First-principles data

A two-dimensional (2D) nanosheet of orthorhombic TaMoS4 (space group Pmmn) (2L) was studied in PBE+D3(BJ), where its cleavage energy equals 0.58 J/m².

Within optB88-vdW, a two-dimensional (2D) nanosheet of orthorhombic ordered W0.5Mo0.5Te2 (space group Pmmn) (2L) is found to have a cleavage energy of 0.37 J/m².

A two-dimensional (2D) nanosheet of 3R-niobium(IV) sulfide (4L) was studied in rev-vdW-DF2 (remark: doubtful: differences from other cells or methods may come from unequal k-meshes, smearings or other settings), where its cleavage energy equals 0.43 J/m².

Within rev-vdW-DF2, a sheet of 4H-NbSe2 (space group P-6m2) (2 layers) (remark: doubtful: the k-mesh, or the interpolation on it, may be too coarse) is found to have a cleavage energy of 0.42 J/m².

Within PBE+D3(BJ), a sheet of ZrSnSSe3 (space group Cm) (1 layer) is found to have a cleavage energy of 0.37 J/m².

A two-dimensional (2D) nanosheet of rhombohedral cadmium dichloride (space group R-3m) (2L) was studied in PBE+D3(BJ), where its cleavage energy equals 0.20 J/m².

Within rev-vdW-DF2, a two-dimensional (2D) nanosheet of monoclinic PbSnO2 (space group P2_1/m) (1L) is found to have a cleavage energy of 0.35 J/m².

Within r²SCAN+D3(BJ), a two-dimensional (2D) nanosheet of monoclinic ordered GaSe0.5S0.5 (space group C2/m) (1L) is found to have a cleavage energy of 0.26 J/m².

Within r²SCAN+D3(BJ), a sheet of rhombohedral Bi2Te3 (space group R-3m) (1 layer) is found to have a cleavage energy of 0.32 J/m².

A sheet of In2SeS (space group R3m) (1 layer) was studied in PBE+D3(BJ), where its cleavage energy equals 0.30 J/m².

A sheet of SnPt2S6 (space group C2/m) (2 layers) was studied in r²SCAN+D3(BJ), where its cleavage energy equals 0.33 J/m².

A sheet of C (space group R-3m) (4 layers) was studied in rVV10, where its cleavage energy equals 0.45 J/m².

Within LDA, a two-dimensional (2D) nanosheet of trigonal MoSeTe (space group P-3m1) (3L) is found to have a cleavage energy of 0.23 J/m².

Within r²SCAN+D3(BJ), a sheet of Pt2SSe3 (space group Pm) (1 layer) is found to have a cleavage energy of 0.43 J/m².

A two-dimensional (2D) nanosheet of rhombohedral Bi2Te2S (space group R3m) (2L) was studied in PBE+D3(BJ), where its cleavage energy equals 0.50 J/m².

Within r²SCAN+D3(BJ), a sheet of HfZrSe2Te2 (space group P2/m) (2 layers) is found to have a cleavage energy of 0.35 J/m².

Within PBE+D3(BJ), a two-dimensional (2D) nanosheet of rhombohedral scandium trichloride (space group R-3) (3L) is found to have a cleavage energy of 0.19 J/m².

Within r²SCAN+D3(BJ)-ATM, a two-dimensional (2D) nanosheet of monoclinic tungsten sulfide selenide (space group C2/m) (4L) is found to have a cleavage energy of 0.33 J/m².

A two-dimensional (2D) nanosheet of monoclinic ordered MoS1.5Se0.5 (space group C2/m) (2L) was studied in PBE+D3(BJ), where its cleavage energy equals 0.57 J/m².

A two-dimensional (2D) nanosheet of trigonal TiSSe (space group P3m1) (3L) was studied in LDA, where its cleavage energy equals 0.37 J/m².

A two-dimensional (2D) nanosheet of hexagonal boron monoarsenide (space group P6_3/mmc) (1L) was studied in rev-vdW-DF2, where its cleavage energy equals 0.30 J/m².

Within PBE+D3(BJ), a two-dimensional (2D) nanosheet of trigonal SnSSe (space group P3m1) (2L) is found to have a cleavage energy of 0.33 J/m².

Within PBE+D4, a two-dimensional (2D) nanosheet of monoclinic ordered Al0.5Ga0.5Cl3 (space group C2) (1L) is found to have a cleavage energy of 0.19 J/m².

A two-dimensional (2D) nanosheet of monoclinic ordered WS1.5Se0.5 (space group P2/m) (2L) was studied in PBE+D3(BJ), where its cleavage energy equals 0.57 J/m².